DFT results

With HISS, we obtain for orthorhombic Al2NiTi in Cmcm (remark: doubtful: the average over energy may be far from the value at the Fermi level itself, and can even change the other way) an electronic density of states near the Fermi level (within about 0.2 eV) of 0.332 states/eV per atom. With PBEsol, we obtain for a (0001) film of RuIr2Co2 (about 10 Å thick (on the ordered crystal's own axes), with Ag for the outermost Ir) an electronic density of states near the Fermi level (within about 0.2 eV) of 1.018 states/eV per atom, a spin polarization around the Fermi energy of -32.85 % and a largest local magnetic moment (spin contribution) of 1.236 μ_B. With r²SCAN, we obtain for tetragonal Ga3CuGd in I4mm an electronic density of states near the Fermi level (within about 0.2 eV) of 0.233 states/eV per atom, a spin polarization around the Fermi energy of -12.79 % and a largest local magnetic moment (spin contribution) of 6.835 μ_B. With PBEsol, we obtain for the (100) surface of Nd2Fe2O3Se2 in I4/mmm (3.9 Å film) an electronic density of states near the Fermi level (within about 0.2 eV) of 0.834 states/eV per atom, a spin polarization around the Fermi energy of 54.06 % and a largest local magnetic moment (spin contribution) of 2.961 μ_B. Calculations on RuNi3Ge2Si2 in Amm2 (+1% uniaxial strain along [010]) with PBEsol yield an electronic density of states near the Fermi level (within about 0.2 eV) of 0.196 states/eV per atom, a strain-induced change in total energy of 0.249 meV per atom and an axial stress under uniaxial loading (tensile positive) of 0.954 GPa. Calculations on Rh (rhodium) with WC yield an electronic density of states near the Fermi level (within about 0.2 eV) of 1.282 states/eV per atom and a ⟨vF⟩ of 6.231 10⁵ m/s. Calculations on monoclinic Ga2CuPt4La in C2/m with MS-PBEl yield an electronic density of states near the Fermi level (within about 0.2 eV) of 0.419 states/eV per atom. With LAK, we obtain for Zr3Ru2Pt in P4/mmm (+2% biaxial strain in the (001) plane) an electronic density of states near the Fermi level (within about 0.2 eV) of 0.714 states/eV per atom. Calculations on TaHfMoRh in P4mm with optB88-vdW yield an electronic density of states near the Fermi level (within about 0.2 eV) of 0.519 states/eV per atom. With r²SCAN, we obtain for CoPdNi in Imm2 (+1.6% biaxial strain in the (001) plane) an electronic density of states near the Fermi level (within about 0.2 eV) of 0.739 states/eV per atom, a ⟨vF⟩ of 3.881 10⁵ m/s, a spin polarization around the Fermi energy of -64.96 %, a largest local magnetic moment (spin contribution) of 2.125 μ_B, a strain-induced change in total energy of 6.119 meV per atom and an average of the two in-plane principal stresses (tension taken as positive) of 4.927 GPa. With LAK, we obtain for tetragonal Sn3Si7 in I-4m2 an electronic density of states near the Fermi level (within about 0.2 eV) of 0.082 states/eV per atom. With HSE06, we obtain for tetragonal TaZrSi in I4/mmm (strained +3% in shear between [001] and [100]) an electronic density of states near the Fermi level (within about 0.2 eV) of 0.350 states/eV per atom, a strain-induced change in total energy of 5.042 meV per atom and a shearing stress of 2.970 GPa. Calculations on hexagonal CuZr6Te2 in P-62m with SG4 yield an electronic density of states near the Fermi level (within about 0.2 eV) of 0.559 states/eV per atom. With PBEsol, we obtain for rhombohedral W4Ti3 in R-3m an electronic density of states near the Fermi level (within about 0.2 eV) of 1.108 states/eV per atom, a GH of 82.21 GPa, an E_VRH of 219.4 GPa, a single-crystal elastic constant C11 of 334.8 GPa, a single-crystal elastic constant C12 of 164.2 GPa and a single-crystal elastic constant C13 of 169.5 GPa. Calculations on trigonal RuNb2 in P-3m1 with LDA yield an electronic density of states near the Fermi level (within about 0.2 eV) of 0.511 states/eV per atom. With PBEsol, we obtain for orthorhombic MnW5 in Cmmm an electronic density of states near the Fermi level (within about 0.2 eV) of 0.859 states/eV per atom, a spin polarization around the Fermi energy of 41.96 %, a GH of 131.2 GPa, an E_VRH of 341.9 GPa, a largest local magnetic moment (spin contribution) of 1.461 μ_B and a VRH Poisson's ratio of 0.303.